DFT results

Compound & Space group & Theory & Result \\
\hline
SrFeSi$_{2}$O$_{6}$ & Pbca & r2SCAN+U & unit cell volume (Z = 8) 948.0 Å³ \\
MnFe3O5 & Cmcm & r2SCAN+U & cell volume V 368.6 Å³; number of formula units Z 4 \\
LaY2Sn & P4/mmm & rev-vdW-DF2 & volume of the conventional unit cell (4 atoms) 123.7 Å³ \\
LaCuO2 & P63/mmc & r²SCAN & conventional cell volume (Z = 2) 144.7 Å³; volume per atom 18.09 Å³ \\